DFT results

## ilmenite NiTiO3 (space group R-3)
DFT (PBEsol) results
largest spin moment on one atom: 1.485 μB
measured: ordered moment = 2.3 μB (for Ni, neutron diffraction)

## Y₂AlO₃Cl₃ (space group C2/m)
r2SCAN+D4 results
density: 3.69 g/cm³
energy above competing phases: 141 meV/atom

## AlBN₂ (space group P3m1), -1.5% axial strain in the [11̄00] direction
PBE+D4 results
calculated smallest direct gap: 5.138 eV

## AcRhH₃ (space group Pm3̄m)
r2SCAN, harmonic results
lowest optical phonon at Γ (negative if imaginary) by r2SCAN: 86 cm⁻¹
highest phonon at Γ without the LO shift by r2SCAN: 934 cm⁻¹
lowest phonon among the waves that double the cell (negative if imaginary) by r2SCAN: -362 cm⁻¹
most imaginary phonon (negative, or 0 if there is none) by r2SCAN: -362 cm⁻¹
top of the phonon spectrum by r2SCAN: 935 cm⁻¹

## HfMoSe4 (space group Pm)
r2SCAN+rVV10 results
calculated band gap: 0.00 eV

## rock-salt MgS (space group Fm-3m), +2% uniaxial strain along [001]
DFT (PBEsol) results
longitudinal speed of sound in a polycrystal: 7.385 km/s
transverse speed of sound in a polycrystal: 4.465 km/s
elastic Debye temperature: 565.2 K

## potassium hexafluorotantalate (space group Cmcm)
DFT (PBE) results
net magnetic moment: 0.00 μB/atom

## potassium hexafluoroprotactinate(V) (space group Fm3̄m)
DFT (r2SCAN) results
volume: 26.7 Å³/atom

## cubic diamond (carbon), under an applied pressure of 6 GPa
HSE06@PBE results
calculated smallest direct gap: 6.985 eV
measured: C (diamond, Fd-3m) at ambient pressure: smallest direct gap = 7.3 eV

## 2H delafossite copper indium oxide, under an applied pressure of 8 GPa
DFT-LDA results
calculated smallest direct gap: 1.004 eV

## hexagonal yttrium oxide sulfide (space group P3̄m1)
hybrid DFT (HSE06) results
bulk modulus in HSE06: 126 GPa
shear modulus in HSE06: 71 GPa
Young's modulus in HSE06: 179 GPa

## Al₅MoN₄ (space group P3m1)
DFT (r2SCAN) results
bulk modulus: 183 GPa

## HfPtS₄ (space group P3m1)
r2SCAN+rVV10 results
hole mass (harmonic mean over directions): 1.213 m_e

## Co₃Pd (space group P6₃/mmc)
DFT (r2SCAN) results
volume: 11.9 Å³/atom

## lithium iron(III) oxide (space group Fd3̄m)
DFT (r2SCAN) results
density: 4.35 g/cm³
cohesive energy: 4.85 eV/atom
measured: LiFeO2 (cubic, Fm-3m): density = 4.368 g/cm³ (single crystal)

## TaI₂Br₃ (space group Pmmn)
rev-vdW-DF2 results
lattice energy: 79.8 kJ/mol

## InGaSe₃ (space group R3m), freestanding sheet, number of layers: 2
r2SCAN+rVV10 results
cleavage energy: 0.37 J/m2

## KAl₂(BO₃)₂F (space group R32)
hybrid DFT (HSE06) results
calculated least direct gap: 6.38 eV
density: 2.13 g/cm³
energy above competing phases: 56 meV/atom

## zinc(II) oxide (space group F4̄3m), +0.75% (001) biaxial strain
PET-OMat-S (machine-learned potential) results
energy relative to the unstrained cell: 0.498 meV/atom
mean in-plane stress, positive in tension: 0.818 GPa

## LaLuMgHfO₆ (space group P2₁)
DFT (r2SCAN) results
density: 8.16 g/cm³
cohesive energy: 6.95 eV/atom

## rhombohedral perovskite lanthanum gallate
DFT (r2SCAN) results
density: 7.23 g/cm³
energy above competing phases: -15 meV/atom
cohesive energy: 6.02 eV/atom
measured: LaGaO3 (perovskite, Pnma): density = 7.208 g/cm³ (from unit-cell volume)

## BaGe (space group Cmcm)
DFT (PBEsol) results
elastic Debye temperature: 191.8 K

## c-boron nitride, under an applied pressure of 6 GPa
hybrid DFT (HSE06) results
calculated band gap: 5.98 eV
measured: BN (cubic, F-43m) at ambient pressure: band gap = 6.17 eV (single crystal, indirect, derived from free exciton emission, cathodoluminescence)

## YCoGa₅ (space group P4/mmm)
DFT (r2SCAN) results
volume: 16.9 Å³/atom